Calculated properties

Within r2SCAN+D3(BJ)-ATM, ordered Sr$_{2}$ZnSb$_{0.5}$As$_{0.5}$Bi (Cm) is found to have a calculated smallest direct gap of 0.586 eV.
Within r2SCAN+rVV10, MgSb2F12 (P-1) is found to have an elastic constant (C11) of 50.5 GPa, an elastic constant (C12) of 15.3 GPa, an elastic constant (C13) of 10.5 GPa, an elastic constant (C22) of 77.4 GPa, an elastic constant (C23) of 18.8 GPa and an elastic constant (C33) of 42.0 GPa.
Within r2SCAN with HSE06 band edges, substitutional C on the O site in SmRbO$_{2}$ (R$\bar{3}$m) (remark: further charges may be stable) is found to have a zero phonon line (electron capture at charge +1) of 2.82 eV, a mean phonon energy (electron capture at charge +1) of 41 meV and an emission peak if radiative (electron capture at charge +1) of 1.94 eV.
Within PET-OMat-S (machine-learned potential), ordered Cs$_{0.5}$Rb$_{1.5}$KTlTe$_{2}$ (Pm) is found to have a lowest optical phonon at the zone centre (negative if imaginary) of 14.02 cm⁻¹.
AgBa (Pnma) was studied in r²SCAN, where its electrons per atom (filled shells, Ba 5p) equals 6.0, its band centre from the Fermi level (filled shells, Ba 5p) equals -14.48 eV, its electrons per atom (filled shells, Ag 4d) equals 9.9 and its band centre from the Fermi level (filled shells, Ag 4d) equals -4.94 eV.
An interstitial H atom in Sr$_{3}$Si$_{2}$As$_{4}$ (C2/c) was studied in DD-RSH-CAM, where its transition level above valence band (+1/-1) equals 1.15 eV and its transition level below conduction band (+1/-1) equals 0.44 eV.
Within r²SCAN, SnTiHf (P$\bar{6}$2m) is found to have a states at the Fermi level per eV per atom of its element (Hf 5d) of 0.54, a states at the Fermi level per eV per atom of its element (Ti 3d) of 0.88, a states at the Fermi level per eV per atom of its element (Sn 5s) of 0.007 and a states at the Fermi level per eV per atom of its element (Sn 5p) of 0.066.
Li$_{3}$ScB$_{2}$O$_{6}$ (P2$_{1}$/c) was studied in r²SCAN, where its hole Frohlich coupling equals 6.26 and its mean longitudinal polar phonon equals 82 meV.
ThCuTlTe$_{3}$ (Cmcm) was studied in r2SCAN+rVV10, where its energy above hull equals 0.0 meV/atom, its cohesive energy equals 4.26 eV/atom, its density equals 7.69 g/cm³ and its formation energy with spin-orbit coupling equals -0.837 eV/atom.
The (001) surface plane of Al$_{2}$Fe$_{2}$Mn$_{6}$Nb$_{2}$TaZr$_{2}$ (I$\bar{4}$) was studied in r²SCAN, where its surface energy equals 2.35 J/m2.
Al$_{3}$Zn$_{4}$MgBa$_{2}$ (P$\bar{4}$m2) was studied in r²SCAN, where its formation energy equals -0.23 eV/atom.
Within r2SCAN+rVV10 shifted to the HSE06 gap, TlBiTeSe (R3m) is found to have a refractive index at long wavelengths of 4.39, an electronic permittivity of 19.3, a refractive index at 589 nm of 6.31, a birefringence at long wavelengths of 0.019, a birefringence at 589 nm of 0.221 and an onset of direct absorption at 1 per μm of 1.12 eV.
Within r²SCAN, Sr2Pt2Sn (C2/c) is found to have a unscreened plasma energy of free electrons of 2.91 eV, a least unscreened plasma energy over polarisations of 2.23 eV, a lowest plasmon of 11.44 eV, a plasmonic quality −ε1/ε2 at 633 nm of 0.01, a sunlight absorbed by an opaque piece of 48 % and a daylight through a 10 nm film of 31 %.
AgBiSeS (P63mc) was studied in HSE06, where its calculated least direct gap equals 1.59 eV, its calculated band gap with spin-orbit coupling equals 0.83 eV and its calculated least direct gap with spin-orbit coupling equals 1.01 eV.
ordered Sc$_{0.625}$Ga$_{0.375}$N (Pmmm) was studied in PET-OMAD-S (machine-learned potential), where its formation energy equals -1.32 eV/atom.
Within r2SCAN+rVV10, AlZnSr$_{3}$ (Cmcm) is found to have a nearest neighbours (Sr–Al) of 3.34 Å and a nearest neighbours (Sr–Zn) of 3.36 Å.